Simulation summary

With r2SCAN, we obtain for La2Pd3Au (No. 69) a conventional cell volume of 1108 Å³, a number of formula units Z of 8 and a volume per atom of 23.09 Å³.